Task: estimate the r2SCAN result for Gd3AuO6 in No. 2.
Answer: Pugh ratio (K/G) 2.35, speed of longitudinal sound waves 5.03 km/s, sound velocity vT (shear mode) 2.62 km/s, vm 2.93 km/s, Debye characteristic temperature 361 K and amorphous limit of the lattice thermal conductivity 0.98 W m⁻¹ K⁻¹

Q: What does r²SCAN+rVV10 give for a Li(110)/BeF2(10-10) junction?
A: The smallest cross-interface atomic separation is 1.84 angstrom and the interface dipole (ID) is -0.85 eV.

Q: What does HSE06 give for the Co_Ga defect in β-Ga2O3 in No. 12 (Wyckoff 4i, at 0.34 0 0.19 in direct coordinates) (remark: further charges may be stable)?
A: The ZPL of the conduction-band-to-defect transition (initial charge state +1) is 3.37 eV, the relaxation energy for electron capture in charge state +1 is 0.70 eV, the average phonon energy ⟨ħω⟩ for electron trapping at a defect of charge +1 is 81 meV, the S (Huang–Rhys, lower bound) for e⁻ capture at q = +1 is 8.7, the classical ΔEb for nonradiative electron capture at charge +1 is 2.54 eV and the PL band maximum ħω_max for radiative capture of a CBM electron in charge state +1 is 2.67 eV.

Task: estimate the r2SCAN result for Y4IrAl3 in No. 25.
Answer: B0 70 GPa

Task: estimate the r2SCAN result for scheelite-type ScVO4 in No. 88 (for T = 600 K).
Answer: phonon thermal conductivity along the a axis 3.6 W m⁻¹ K⁻¹, lattice thermal conductivity along the b axis 3.6 W m⁻¹ K⁻¹ and lattice thermal conductivity along the c axis 2.7 W m⁻¹ K⁻¹

Q: What does r²SCAN+rVV10 give for non-crystalline Zn-Ga-O (cation ratio Zn:Ga = 51:49) (remark: a learned potential made the glass)?
A: The harmonic specific heat at 100 K is 0.224 J g⁻¹ K⁻¹, the harmonic specific heat at 150 K is 0.321 J g⁻¹ K⁻¹, the harmonic specific heat at 200 K is 0.396 J g⁻¹ K⁻¹, the harmonic specific heat at 250 K is 0.452 J g⁻¹ K⁻¹, the harmonic specific heat at room temperature is 0.493 J g⁻¹ K⁻¹ and the harmonic specific heat at 400 K is 0.545 J g⁻¹ K⁻¹.

Q: What does r²SCAN shifted to the HSE06 gap give for La2CdRhO6 in P21/c?
A: The static index of refraction (electronic only) is 2.54, the high-frequency dielectric constant ε∞ is 6.45, the long-wavelength birefringence is 0.363, the optical anisotropy Δn (589 nm) is 1.535, the lowest photon energy with direct absorption coefficient α_dir ≥ 1 μm⁻¹ is 1.57 eV and the calculated absorption edge offset above Eg is 0.10 eV.

Task: estimate the HSE06 result for TlVCl6 in No. 148.
Answer: calculated smallest direct gap 1.77 eV, calculated band gap including spin-orbit coupling 1.61 eV and calculated lowest direct bandgap including spin-orbit interaction 1.76 eV

Task: estimate the r²SCAN+rVV10 with HSE06 band edges result for Cs2O(0001) deposited on Ba2NF(01-12), lattice match 3.
Answer: valence band offset ΔEv (positive if lower in the substrate) -0.591 eV and conduction band offset ΔEc (positive if lower in the substrate) -0.162 eV

Task: estimate the r2SCAN result for Ag2In2SnS6 in No. 12.
Answer: formation energy relative to the convex hull 36 meV/atom, cohesive energy 3.40 eV per atom, volumetric mass density 5.21 g/cm3 and formation energy with SOC -0.528 eV per atom

Q: What does r²SCAN + SOC give for Rh2UO6 in P42/mnm (remark: The undoped crystal's own electrons and holes change the coefficient by 10 μV/K or more up to 10¹⁹ per cm³ at 600 K and up to 10²⁰ at 900 K, and the second set's often at heavier doping and lower temperature too. Those values hang on the gap, and on giving electrons and holes the same relaxation time. r2SCAN usually makes a gap too narrow. HSE06 gives these bands a gap of 1.96 eV)?
A: The intrinsic electron or hole concentration at room temperature is 4.8e+16 cm^-3, the intrinsic electron or hole concentration at 600 K is 1.8e+19 cm^-3 and the intrinsic electron or hole concentration at 900 K is 1.5e+20 cm^-3.

Task: estimate the r²SCAN shifted to the HSE06 gap result for CsAlCr2O8 in No. 12.
Answer: refractive index nearly perpendicular to (100) at a wavelength of 589 nm 2.00, refractive index at 589 nm for light polarized along b 2.04 and index of refraction at 589 nm for light polarized 3° from the c-axis 2.04